Computed values

Task: estimate the DFT (LDA) result for RbNa2As [Fm-3m].
Answer: cell volume (Z = 4) 394.7 Å³